compound  space group  case  method  remark  result
Pa<sub>2</sub>TeO<sub>8</sub>  C2/m  -  DFT (r2SCAN)  -  elastic constant (C44) 62.8 GPa; elastic constant (C55) 94.6 GPa; elastic constant (C66) 50.3 GPa; elastic constant (C15) -8.5 GPa; elastic constant (C25) 68.1 GPa; elastic constant (C35) 52.7 GPa
KGdFeO<sub>3</sub>  Cmcm  -  r²SCAN+U  -  hole mass (along c) 3.1 m_e; hole mass (along a) 12 m_e; hole mass (along b) 13 m_e
RuRh<sub>3</sub>Be<sub>16</sub>Al<sub>4</sub>  Pm  -  DFT (r2SCAN)  -  density 4.85 g/cm³; energy above competing phases -7 meV/atom; cohesive energy 4.62 eV/atom; states at Fermi level 0.12 per eV per atom
ScHf<sub>2</sub>Ru<sub>3</sub>  P-3m1  -  DFT (r2SCAN)  -  states at Fermi level with spin-orbit coupling 0.27 per eV per atom; cohesive energy with spin-orbit coupling 6.55 eV/atom
NpI<sub>2</sub>F  R3m  -  r²SCAN+rVV10  -  hole mass (in the ab plane) 15 m_e
R-3m LaCuO2(11-20) on P63mc CdS(10-10)  -  -  r²SCAN+rVV10  -  work of separation 0.74 J/m²; shortest distance across 2.28 Å; interface dipole -1.85 eV
NaVO<sub>2</sub>F<sub>2</sub>  P2<sub>1</sub>  Mg on the Na site (Mg<sub>Na</sub>), in the growth that favours it most  r²SCAN with HSE06 band edges  further charges may be stable  formation energy with Fermi level at valence band top (charge +1) -2.25 eV; formation energy with Fermi level at valence band top (charge 0) 0.43 eV
MgIn  C2/m  -  DFT (r2SCAN)  -  quadrupole coupling size (In) 177 MHz; highest NQR line (In) 29.4 MHz
OsAgCsCl₆  C2  -  r²SCAN+rVV10  -  electrons per atom (filled shells, Cs 5p) 6.0; band centre from the valence band top (filled shells, Cs 5p) -7.88 eV; electrons per atom (filled shells, Ag 4d) 9.9; band centre from the valence band top (filled shells, Ag 4d) -2.21 eV; electrons per atom (filled shells, Os 5d) 6.0; band centre from the valence band top (filled shells, Os 5d) -3.55 eV
MnCoAsF  R-3m  -  r²SCAN+rVV10  the magnetic order is undecided  largest atomic moment 4.41 μB; magnetisation 0.92 T; size of the spin polarisation at Fermi level 99 %; lead of parallel spins over the best other order 1 meV per magnetic atom
MgNi<sub>2</sub>Si  Pnma  -  DFT (r2SCAN)  -  states at the Fermi level 0.37 per eV per atom
In<sub>3</sub>Ga<sub>2</sub>Sn<sub>3</sub>  P-1  -  DFT (r2SCAN)  -  states at the Fermi level 0.42 per eV per atom
scheelite strontium tungsten oxide  I4<sub>1</sub>/a  +1.5% uniaxial strain along [110]  AK13  doubtful  hole mass (harmonic mean over directions) 3.288 m_e
YMgGa  P6<sub>3</sub>/mmc  -  DFT (r2SCAN)  -  resistivity times mean free path along worst axis 45.1 ×10⁻¹⁶ Ω m²
Tl3PmDy2S6  C2/m  -  r²SCAN+rVV10  -  mean Bader basin volume (Tl) 29.6 Å³; mean Bader basin volume (Pm) 18.3 Å³; mean Bader basin volume (Dy) 15.7 Å³; mean Bader basin volume (S) 29.2 Å³
VOTe  Pmmn  -  hybrid DFT (HSE06)  -  computed band gap 0.0 eV
Sr<sub>2</sub>NiIr<sub>3</sub>Sb<sub>4</sub>  P-4m2  -  DFT (r2SCAN)  -  width of hyperbolic range 0.00 eV; mean interband ε2 from 800 to 2500 nm 33
Sr<sub>2</sub>IrAl  R3m  -  r²SCAN+rVV10  -  exfoliation energy 41.3 meV/Å²; exfoliation energy 163 meV/atom; layer states at Fermi level 0.65 per eV per atom; layer work function 2.64 eV; layer thickness between outermost nuclei 4.09 Å
YZrCu<sub>4</sub>Si<sub>4</sub>  P4/mmm  -  DFT (r2SCAN)  -  reflectance (450 nm) 50 %; reflectance (550 nm) 54 %; reflectance (633 nm) 55 %; reflectance (650 nm) 55 %
scheelite thulium orthovanadate  -  -  DFT (r2SCAN)  4f levels left out  energy above hull 22 meV/atom; density 6.94 g/cm³
K2Li2PuSe4  C2/m  -  r²SCAN+rVV10  -  field gradient Vzz (K) -0.60 ×10²¹ V/m²; field gradient's asymmetry (K) 0.03; quadrupole coupling size (K) 0.873 MHz; highest NQR line (K) 0.436 MHz; field gradient Vzz (Li) -0.043 ×10²¹ V/m²; field gradient's asymmetry (Li) 0.57
barium tetragermanate-type BaSi<sub>4</sub>O<sub>9</sub>  P321  P on the Si site (P<sub>Si</sub>), site 6g at 0.15 0.66 0.41  DD-RSH-CAM  -  transition level above valence band (+1/-1) 6.80 eV; transition level below conduction band (+1/-1) 1.91 eV
ordered In<sub>1.5</sub>Ga<sub>3.5</sub>Sn  P2/m  -  DFT (r2SCAN)  -  absorption of a small sphere in water (400 to 700 nm) 5.6 μm²/μm³; absorption of a small sphere in water (700 to 1350 nm) 1.4 μm²/μm³
U<sub>3</sub>TiGe<sub>5</sub>  P6<sub>3</sub>/mcm  -  DFT (r2SCAN)  -  mean Bader charge (U) 1.32 e; mean Bader charge (Ti) 1.25 e; mean Bader charge (Ge) -1.04 e
Cu<sub>4</sub>Al<sub>3</sub>Sb(SO<sub>4</sub>)<sub>8</sub>  C2/m  -  r²SCANh  -  net magnetic moment 0.0 μB/atom
ordered Cs<sub>0.5</sub>K<sub>0.5</sub>MnCl<sub>3</sub>  C2/c  -  r²SCAN+U+rVV10  -  quadrupole coupling size (K) 1.05 MHz; highest NQR line (K) 0.527 MHz; field gradient Vzz (Mn) 3.83 ×10²¹ V/m²; field gradient's asymmetry (Mn) 0.84; quadrupole coupling size (Mn) 30.6 MHz; highest NQR line (Mn) 8.30 MHz
Nd<sub>2</sub>Mn<sub>3</sub>Cu<sub>9</sub>P<sub>7</sub>  P-6  -  DFT (r2SCAN)  -  formation energy -0.6 eV/atom
amorphous (TiO<sub>2</sub>)<sub>0.895</sub>(Bi<sub>2</sub>O<sub>3</sub>)<sub>0.053</sub>(WO<sub>3</sub>)<sub>0.053</sub>  -  -  r²SCAN+rVV10  a learned potential made the glass  electronic dielectric constant 5.68; static dielectric constant 33.5
La<sub>2</sub>Th<sub>3</sub>  R-3m  -  r²SCAN+rVV10  -  volume 33 Å³/atom
Cu<sub>2</sub>RhBr<sub>6</sub>  C2/m  -  r²SCAN+rVV10  -  net magnetic moment 0.1 μB/atom
Cs<sub>2</sub>Pa<sub>2</sub>NpSe<sub>6</sub>  C2/m  -  r²SCAN+rVV10  -  nearest neighbours (Pa–Se) 2.90 Å; nearest neighbours (Np–Se) 2.95 Å; nearest neighbours (Cs–Se) 3.60 Å
Cd<sub>9</sub>O<sub>2</sub>S<sub>7</sub>  P-4m2  -  r²SCAN+rVV10  -  density 5.18 g/cm³; energy above competing phases 37 meV/atom; cohesive energy 3.04 eV/atom